DFT results

* Sr₂Rh₃Zn (space group R3̄m): r2SCAN unit-cell volume (hexagonal axes, 18 atoms) 343.2 Å³
* B1 LaTe: PBE0 cell volume (Z = 4) 269.0 Å³
* NaLi₁₁Cu₅AuSn₆ (space group P3m1): r2SCAN+rVV10 cell volume 379.0 Å³, number of formula units Z 1
* Al₂SeS (space group R3m): PBEsol+D3 cell volume V (hexagonal axes) 273.2 Å³, number of formula units Z 3
* Sc2Au2Bi (space group P4/mbm): r2SCAN unit-cell volume 214.5 Å³, number of atoms in the cell 10, volume per atom 21.45 Å³
* Ag₂Ga₂GeO₆ (space group C2/m): WC volume of the unit cell (Z = 2) 281.2 Å³, volume per atom 12.78 Å³
* BeZn3Se4 (space group R3m): HSE06 unit cell volume (hexagonal axes) 519.0 Å³, number of formula units Z 3
* PdNiGe₂ (space group Pmn2₁): PBE cell volume 122.0 Å³, number of formula units Z 2
* Y₂CoIr₃P₄ (space group P4̄m2): r2SCAN unit-cell volume (10 atoms) 158.0 Å³
* Ni2AuIn (space group P42/mmc): r2SCAN unit-cell volume (16 atoms) 230.9 Å³, volume per atom 14.43 Å³
* Nb₅Ni (space group P4/mmm): HSEsol unit-cell volume (Z = 1) 97.34 Å³
* W₃Pt₂Ni (space group P4/mmm): r2SCAN+rVV10 cell volume (Z = 1) 86.45 Å³
* Ca₂GeO₄ (space group Pbam): vdW-DF-cx unit-cell volume 167.8 Å³, number of atoms in the cell 14, volume per atom 11.98 Å³
* NiAs-type PtBi (space group P6₃/mmc): PET-OMat-S (machine-learned potential) volume of the conventional unit cell 94.42 Å³, number of atoms in the cell 4
* HfSn₃Zr₄C₂ (space group Fmmm): PBEsol unit cell volume 772.3 Å³, number of atoms in the cell 40
* GaY3N4 (space group P-43m): LDA unit cell volume (Z = 1) 125.7 Å³
* cubic GeTe (space group Fm3̄m): WC volume of the unit cell (Z = 4) 210.2 Å³, volume per atom 26.28 Å³
* W₂Co (space group I4/mcm): N12 cell volume (Z = 4) 166.4 Å³
* ScAsS₄ (space group P1̄): HSE06+D3(BJ) conventional cell volume 257.5 Å³, number of atoms in the cell 12, volume per atom 21.46 Å³
* MnFe₃Rh₁₂ (space group P4/mmm): r2SCAN unit cell volume (Z = 1) 217.0 Å³
* TaN (space group P6₃mc): r2SCAN unit-cell volume (Z = 2) 52.00 Å³
* Hf₃ZrZn₂In₅ (space group Pm): PBEsol cell volume 219.9 Å³, number of formula units Z 1
* HfGeO4 (space group I-4m2): rSCAN unit cell volume 145.5 Å³, number of atoms in the cell 12
* In₂Ga₂PSb₃ (space group P4̄m2): PET-OMat-S (machine-learned potential) volume of the conventional unit cell (8 atoms) 245.1 Å³
* L10 NiFe: LDA cell volume (2 atoms) 20.66 Å³, volume per atom 10.33 Å³
* Sc₃Ni (space group Immm): r2SCAN unit cell volume 160.2 Å³, number of atoms in the cell 8
* Rh₇Te₁₀ (space group P1̄): r2SCAN+rVV10 unit cell volume (34 atoms) 758.5 Å³
* Y3Ga (space group Immm): r2SCAN cell volume V 222.8 Å³, number of formula units Z 2
* Mo₂Ag₂CoAl₃ (space group P4mm): EAM (force field) volume of the conventional unit cell (8 atoms) 130.1 Å³, volume per atom 16.26 Å³
* SrOsF6 (space group R-3): PBEsol unit-cell volume (hexagonal axes) 310.4 Å³, number of formula units Z 3
* Sc₂Mn₂Ga₂C (space group C2/m): r2SCAN unit-cell volume (14 atoms) 201.8 Å³, volume per atom 14.42 Å³
* VO2 (space group P21/c): r2SCANh cell volume V (12 atoms) 131.0 Å³